## Ni₈GeSi₇ in P1̄, no. 2
r²SCAN+rVV10 results
interfacial adhesion work W_adh with Al(111) at the r²SCAN+rVV10 level: 2.88 J/m^2
Al(111) interface energy σ_int from r2SCAN+rVV10: 0.35 J/m^2
adhesion-to-cohesion ratio for contact with aluminum (111) at the r²SCAN-rVV10 level: 1.313